{"compound": "NiSbS", "space_group": "P21/c", "method": "r²SCAN", "magnetic moment per formula unit [μB]": 0.00}